Calculations on SnAg₃ (Fm3̄m, No. 225) with WC yield a unit cell volume of 298.0 Å³ and a number of atoms in the cell of 16.
With r²SCAN, we obtain for Zn₂Cd₃PbSe₆ (Cm, No. 8) a cell volume of 651.4 Å³ and a number of formula units Z of 2.
With PBEsol, we obtain for Cd₂Hg₂Ba₃As₄ (P3̄m1, No. 164) a cell volume V of 308.1 Å³ and a number of atoms in the cell of 11.
Calculations on MnNi6Cd (P-6m2) with PET-OMat-S (machine-learned potential) yield a cell volume (8 atoms) of 97.30 Å³.